formula	symmetry	functional	result
Na4NpO5	I4/m	DFT-r2SCAN	elastic constant C11 73.2 GPa; elastic constant C12 31.0 GPa; elastic constant C13 40.9 GPa; elastic constant C33 183 GPa; elastic constant C44 46.1 GPa; elastic constant C66 49.9 GPa
Sr2AuO2F	R-3m	DFT-r2SCAN	elastic constant C11 91.2 GPa; elastic constant C12 67.9 GPa; elastic constant C13 46.2 GPa; elastic constant C33 54.9 GPa; elastic constant C44 13.7 GPa; elastic constant C14 -2.1 GPa
Na2Sb4O7	C2/c	DFT-r2SCAN	elastic constant C46 -3.3 GPa
Gd2Ge2O7	P41212	DFT-r2SCAN	elastic constant C11 247 GPa; elastic constant C12 97.0 GPa; elastic constant C13 81.3 GPa; elastic constant C33 269 GPa; elastic constant C44 36.1 GPa; elastic constant C66 50.1 GPa